DFT-PBEsol predicts that orthorhombic GaCr5V6 [Immm] has a density of electronic states g(E) within roughly 0.4 eV on either side of the Fermi level of 0.879 states/eV per atom, a polycrystalline shear modulus in the Voigt-Reuss-Hill approximation of 72.10 GPa, an isotropic Young's modulus in the Voigt–Reuss–Hill (VRH) scheme of 195.5 GPa, a polycrystalline Poisson's ratio ν (Hill average) of 0.356, a polycrystalline longitudinal elastic wave velocity v_l of 6.676 km/s and a polycrystalline transverse sound velocity of 3.160 km/s.

rev-vdW-DF2 predicts that a sulfur-on-carbon substitution (S_C) (next to 6 V) in trigonal VNbC [P3m1] (site fraction 1/12) has a density of electronic states g(E) within roughly 0.4 eV on either side of the Fermi level of 0.623 states/eV per atom.